Calculated properties

formula  space group  case  functional  binding energy of a single interstitial Zn atom [eV]  voltage for inserting one zinc atom [V]  lattice volume expansion due to a single zinc interstitial [Å³]  M_tot(host cell + one Zn atom) − M_tot(host cell) [μB]
Gd2Si2O7  P21/c  zinc interstitial  DFT-r2SCAN  -4.27  -2.13  33.5  0.00